formula & space group & functional & theoretical difference between the direct and fundamental band gaps (G0W0+SOC) [eV] \\
\hline
In2Si2O7 & C2/m & G₀W₀@r²SCAN (with r²SCAN's spin-orbit coupling added) & 0.07 \\